Compound  Symmetry  System  measured  Method  Remark  Result
LaO2  C2/m, no. 12  -  -  HSE06+BSE  doubtful  exciton binding energy (lowest direct state) 1.988 eV; energy of the lowest optically active exciton 3.804 eV; n_BSE(589 nm) 2.080
L-Mg2NF  -  native N interstitial (N_i)  -  r²SCAN with HSE06 band edges  -  Ec − ε(2+/+) 3.24 eV; ε(+/0) − Ev 1.98 eV; Ec − ε(+/0) 1.62 eV; ε(0/−) − Ev 2.62 eV; Ec − ε(0/−) 0.98 eV
CuAg2Zn5  I4/mmm, no. 139  -  -  r²SCAN  -  ε2 at 3 eV excluding the intraband (Drude) term 13; ε2 at 5 eV excluding the intraband (Drude) term 3.5
Cu2Ta3  P-3m1, no. 164  -  -  r²SCAN  -  mean density of states in a window of roughly ±0.2 eV centred on EF 0.639 states/eV per atom
Ba2Mg3Si4  P-1, no. 2  -  -  r²SCAN+SOC  -  mean density of states in a window of roughly ±0.4 eV centred on EF 0.252 states/eV per atom
monolayer antimonene on NiSi2(110)  -  -  -  r²SCAN+rVV10 with HSE06 band edges  this method failed a lab check: a barrier's change between two contacts, against spectra  electron injection barrier 0.725 eV; hole injection barrier 0.745 eV
NaCuOsO5  C2/c  -  -  HSE  -  computed electronic band gap 0.4 eV
CaAu2Zn2Ga  P-3m1  -  -  r²SCAN  -  unscreened Drude plasma frequency ħω_p 6.91 eV; minimum unscreened plasma energy over polarizations 4.92 eV; lowest plasmon frequency 11.62 eV; plasmonic figure of merit −ε′/ε″ at 633 nm 0.75; opaque-surface solar absorptance α_sol 27 %
γ-Mg2SiO4  -  substitutional Re impurity at the Mg site (ReMg), 1/8 substitution  undoped Mg2SiO4 (forsterite, olivine, Pnma): band gap 8.8 eV (approximate)  HSE  -  computed widest band gap in the vicinity of the Fermi level 2.620 eV; computed HOMO-LUMO energy gap ΔEHL 1.840 eV; total spin moment ms of the cell 1 μB; largest local spin magnetic moment μ_spin 0.641 μB
TiVO4  Pmn2_1, no. 31  at T = 300 K  -  r²SCAN+U  -  phonon thermal conductivity 12 W/m-K; lattice thermal conductivity κl in the absence of isotopic disorder 12 W/m-K; lattice contribution to the thermal conductivity with 100 nm grains 7.9 W/m-K; thermal diffusivity due to phonons 4.5 mm²/s; isochoric heat capacity Cv 2.68 MJ/(m³ K); mode-heat-capacity-weighted average anharmonic linewidth as a percentage of frequency 2.4
chalcopyrite AgGaTe2(101) on a cubic GaP(110) substrate  -  -  -  r²SCAN+rVV10  -  work of separation W_sep 0.533 J m⁻²; shortest interfacial contact distance 2.42 Å; interface dipole barrier -0.228 eV
Mg3Zn4Ga2  C2/m, no. 12  -  -  r²SCAN  -  elastic constant C46 -11.9 GPa